Simulation summary

When GaAuS₂ (R-3m, no. 166) is calculated with DFT-PBEsol, the mean atomic volume is 19.8 Å³/atom.

We ran PBE0-1/3 on VAlO₄ (F-43m, no. 216) and found that its mean atomic volume is 20.6 Å³/atom.

When NbInF₅ (Imma, no. 74) is calculated with r2SCAN+rVV10, the mean atomic volume is 17.9 Å³/atom.

We ran r2SCAN+SOC on AlCa₂Ba (P4/mmm, no. 123) and found that its mean atomic volume is 38.4 Å³/atom.